Computed values

* Gd5O10Se2Cl3 (C2/m), gadolinium-155 Mössbauer spectra: r2SCAN mean isomer shift against a source in SmPd3 0.55 mm/s